DFT results

We ran DFT-r2SCAN on Cr₂RuN in R3m, rhombohedral and found that its net moment is 0.00 μB/atom.

When PtNi₃O₆ in R3, rhombohedral (+1% biaxial strain in the (0001) plane) is calculated with MVS, the net moment is 0.00 μB/atom.

We ran DFT-HSE06 on pyrochlore Lu₂V₂O₇ in Fd-3m, cubic (spins ferromagnetic) and found that its net moment is 0.18 μB/atom. Experiment gives Lu2V2O7 (pyrochlore, Fd-3m) a saturation moment per atom of 0.169 μB (4.2 K).

When Eu₄AsSe₃ in I4/mmm, tetragonal is calculated with r2SCAN+rVV10, the net moment is 3.38 μB/atom.

We ran r2SCAN+rVV10 on Rb₄CeU₃Te₈ in R-3m, rhombohedral and found that its net moment is 0.62 μB/atom.

We ran LDA+SOC on PbMoF₆ in R-3, rhombohedral and found that its net moment is 0.25 μB/atom.

When double perovskite Sr₂CeIrO₆(010) (8.8 Å film) is calculated with DFT-PBEsol, the net moment is 0.10 μB/atom.

We ran MS-B86bl on D019 Ni₃In and found that its net moment is 0.21 μB/atom.